When Sr<sub>3</sub>LaZnRuO<sub>8</sub> (Amm2, no. 38) is calculated with r2SCAN, the energy of cohesion is 5.42 eV atom⁻¹ and the ρ is 5.97 g cm⁻³.
When Mn<sub>2</sub>CoSi (F-43m, no. 216) (in the Mn<sub>2</sub>CoZn lattice) is calculated with PBEsol (remark: doubtful), the net spin moment is 0.8 Bohr magnetons per atom.